DFT results

With r2SCAN, we obtain for tetragonal PbTiO3 (space group P4mm) (+4.5% shear strain between [110] and [001]) a lowest ω_opt(Γ) (< 0 if imaginary) of 100.1 cm⁻¹.